1. CsPdF3 in Pm-3m, No. 221: DFT (r2SCAN) F_vib including zero-point energy at 50 K 35 meV/atom, F_vib including zero-point energy at 100 K 31 meV/atom, F_vib including zero-point energy at 200 K 13 meV/atom, F_vib including zero-point energy at 298 K -15 meV/atom, F_vib including zero-point energy at 600 K -144 meV/atom, F_vib including zero-point energy at 1000 K -374 meV/atom
2. Cd2(SeO3)F2 in Pnma: DFT (r2SCAN) F_vib including zero-point energy at 50 K 53 meV/atom, F_vib including zero-point energy at 100 K 49 meV/atom, F_vib including zero-point energy at 200 K 35 meV/atom, F_vib including zero-point energy at 298 K 11 meV/atom, F_vib including zero-point energy at 600 K -99 meV/atom, F_vib including zero-point energy at 1000 K -302 meV/atom
3. LaMg2Ni in Cmcm, No. 63: DFT (r2SCAN) F_vib including zero-point energy at 50 K 28 meV/atom, F_vib including zero-point energy at 100 K 23 meV/atom, F_vib including zero-point energy at 200 K 2 meV/atom, F_vib including zero-point energy at 298 K -31 meV/atom, F_vib including zero-point energy at 600 K -173 meV/atom, F_vib including zero-point energy at 1000 K -422 meV/atom
4. CoInF6 in P-1: r2SCAN+U F_vib including zero-point energy at 50 K 51 meV/atom, F_vib including zero-point energy at 100 K 49 meV/atom, F_vib including zero-point energy at 200 K 36 meV/atom, F_vib including zero-point energy at 298 K 15 meV/atom, F_vib including zero-point energy at 600 K -90 meV/atom, F_vib including zero-point energy at 1000 K -285 meV/atom
5. BaSr2F6 in I4/mmm: DFT (r2SCAN) F_vib including zero-point energy at 50 K 37 meV/atom, F_vib including zero-point energy at 100 K 35 meV/atom, F_vib including zero-point energy at 200 K 20 meV/atom, F_vib including zero-point energy at 298 K -5 meV/atom, F_vib including zero-point energy at 600 K -124 meV/atom, F_vib including zero-point energy at 1000 K -341 meV/atom
6. CuAl in Pmma, No. 51: DFT (r2SCAN) F_vib including zero-point energy at 50 K 39 meV/atom, F_vib including zero-point energy at 100 K 36 meV/atom, F_vib including zero-point energy at 200 K 22 meV/atom, F_vib including zero-point energy at 298 K -3 meV/atom, F_vib including zero-point energy at 600 K -120 meV/atom, F_vib including zero-point energy at 1000 K -335 meV/atom
7. beta-TiBr3: r2SCAN+U+rVV10 F_vib including zero-point energy at 50 K 24 meV/atom, F_vib including zero-point energy at 100 K 18 meV/atom, F_vib including zero-point energy at 200 K -8 meV/atom, F_vib including zero-point energy at 298 K -45 meV/atom, F_vib including zero-point energy at 600 K -202 meV/atom, F_vib including zero-point energy at 1000 K -470 meV/atom
8. Ba2Cd(BO3)2 in C2/m, No. 12: DFT (r2SCAN) F_vib including zero-point energy at 50 K 80 meV/atom, F_vib including zero-point energy at 100 K 77 meV/atom, F_vib including zero-point energy at 200 K 65 meV/atom, F_vib including zero-point energy at 298 K 46 meV/atom, F_vib including zero-point energy at 600 K -47 meV/atom, F_vib including zero-point energy at 1000 K -223 meV/atom
9. CdZnSeS in P3m1, No. 156: DFT (r2SCAN) F_vib including zero-point energy at 50 K 28 meV/atom, F_vib including zero-point energy at 100 K 23 meV/atom, F_vib including zero-point energy at 200 K 1 meV/atom, F_vib including zero-point energy at 298 K -33 meV/atom, F_vib including zero-point energy at 600 K -177 meV/atom, F_vib including zero-point energy at 1000 K -429 meV/atom
10. YAsS in Pnma: DFT (r2SCAN) F_vib including zero-point energy at 50 K 33 meV/atom, F_vib including zero-point energy at 100 K 31 meV/atom, F_vib including zero-point energy at 200 K 14 meV/atom, F_vib including zero-point energy at 298 K -13 meV/atom, F_vib including zero-point energy at 600 K -139 meV/atom, F_vib including zero-point energy at 1000 K -365 meV/atom
11. KGdS2 in R-3m: r2SCAN+rVV10 F_vib including zero-point energy at 50 K 31 meV/atom, F_vib including zero-point energy at 100 K 27 meV/atom, F_vib including zero-point energy at 200 K 9 meV/atom, F_vib including zero-point energy at 298 K -21 meV/atom, F_vib including zero-point energy at 600 K -154 meV/atom, F_vib including zero-point energy at 1000 K -390 meV/atom
12. Y4ZrN5 in I4/m: DFT (r2SCAN) F_vib including zero-point energy at 50 K 57 meV/atom, F_vib including zero-point energy at 100 K 56 meV/atom, F_vib including zero-point energy at 200 K 47 meV/atom, F_vib including zero-point energy at 298 K 30 meV/atom, F_vib including zero-point energy at 600 K -60 meV/atom, F_vib including zero-point energy at 1000 K -237 meV/atom
13. LiSr3SbO6 in R-3c, No. 167: DFT (r2SCAN) F_vib including zero-point energy at 50 K 55 meV/atom, F_vib including zero-point energy at 100 K 53 meV/atom, F_vib including zero-point energy at 200 K 41 meV/atom, F_vib including zero-point energy at 298 K 21 meV/atom, F_vib including zero-point energy at 600 K -79 meV/atom, F_vib including zero-point energy at 1000 K -269 meV/atom
14. olivine Tm2ZnS4: DFT (r2SCAN) F_vib including zero-point energy at 50 K 35 meV/atom, F_vib including zero-point energy at 100 K 31 meV/atom, F_vib including zero-point energy at 200 K 12 meV/atom, F_vib including zero-point energy at 298 K -16 meV/atom, F_vib including zero-point energy at 600 K -146 meV/atom, F_vib including zero-point energy at 1000 K -377 meV/atom
15. CrP3O9 in P2_1/c, No. 14: r2SCAN+U F_vib including zero-point energy at 50 K 102 meV/atom, F_vib including zero-point energy at 100 K 101 meV/atom, F_vib including zero-point energy at 200 K 95 meV/atom, F_vib including zero-point energy at 298 K 83 meV/atom, F_vib including zero-point energy at 600 K 18 meV/atom, F_vib including zero-point energy at 1000 K -119 meV/atom
16. CrRhBr6 in C2, No. 5: r2SCAN+U+rVV10 F_vib including zero-point energy at 50 K 27 meV/atom, F_vib including zero-point energy at 100 K 22 meV/atom, F_vib including zero-point energy at 200 K 0.0 meV/atom, F_vib including zero-point energy at 298 K -33 meV/atom, F_vib including zero-point energy at 600 K -178 meV/atom, F_vib including zero-point energy at 1000 K -430 meV/atom
17. Gd(SO4)Cl in P2_1/c, No. 14: DFT (r2SCAN) F_vib including zero-point energy at 50 K 80 meV/atom, F_vib including zero-point energy at 100 K 78 meV/atom, F_vib including zero-point energy at 200 K 66 meV/atom, F_vib including zero-point energy at 298 K 48 meV/atom, F_vib including zero-point energy at 600 K -44 meV/atom, F_vib including zero-point energy at 1000 K -217 meV/atom
18. Ag2SnF7 in C2/c, No. 15: DFT (r2SCAN) F_vib including zero-point energy at 50 K 44 meV/atom, F_vib including zero-point energy at 100 K 41 meV/atom, F_vib including zero-point energy at 200 K 25 meV/atom, F_vib including zero-point energy at 298 K 0.0 meV/atom, F_vib including zero-point energy at 600 K -118 meV/atom, F_vib including zero-point energy at 1000 K -331 meV/atom
19. La2Cu2O5 in C2/m, No. 12: DFT (r2SCAN) F_vib including zero-point energy at 50 K 52 meV/atom, F_vib including zero-point energy at 100 K 50 meV/atom, F_vib including zero-point energy at 200 K 38 meV/atom, F_vib including zero-point energy at 298 K 17 meV/atom, F_vib including zero-point energy at 600 K -84 meV/atom, F_vib including zero-point energy at 1000 K -276 meV/atom
20. Rb2MnO3 in Cmcm, No. 63: r2SCAN+U F_vib including zero-point energy at 50 K 50 meV/atom, F_vib including zero-point energy at 100 K 46 meV/atom, F_vib including zero-point energy at 200 K 30 meV/atom, F_vib including zero-point energy at 298 K 5 meV/atom, F_vib including zero-point energy at 600 K -112 meV/atom, F_vib including zero-point energy at 1000 K -323 meV/atom
21. CdSnAsP in I2_12_12_1, No. 24: r2SCAN+rVV10 F_vib including zero-point energy at 50 K 31 meV/atom, F_vib including zero-point energy at 100 K 26 meV/atom, F_vib including zero-point energy at 200 K 4 meV/atom, F_vib including zero-point energy at 298 K -29 meV/atom, F_vib including zero-point energy at 600 K -171 meV/atom, F_vib including zero-point energy at 1000 K -418 meV/atom
22. bromapatite (Ca5(PO4)3Br): DFT (r2SCAN) F_vib including zero-point energy at 50 K 79 meV/atom, F_vib including zero-point energy at 100 K 77 meV/atom, F_vib including zero-point energy at 200 K 68 meV/atom, F_vib including zero-point energy at 298 K 51 meV/atom, F_vib including zero-point energy at 600 K -34 meV/atom, F_vib including zero-point energy at 1000 K -199 meV/atom
23. CaFe2O4-type SrY2O4: DFT (r2SCAN) F_vib including zero-point energy at 50 K 53 meV/atom, F_vib including zero-point energy at 100 K 52 meV/atom, F_vib including zero-point energy at 200 K 41 meV/atom, F_vib including zero-point energy at 298 K 22 meV/atom, F_vib including zero-point energy at 600 K -76 meV/atom, F_vib including zero-point energy at 1000 K -263 meV/atom
24. MnCr2F8 in I-42m, No. 121: r2SCAN+U F_vib including zero-point energy at 50 K 58 meV/atom, F_vib including zero-point energy at 100 K 56 meV/atom, F_vib including zero-point energy at 200 K 46 meV/atom, F_vib including zero-point energy at 298 K 29 meV/atom, F_vib including zero-point energy at 600 K -64 meV/atom, F_vib including zero-point energy at 1000 K -243 meV/atom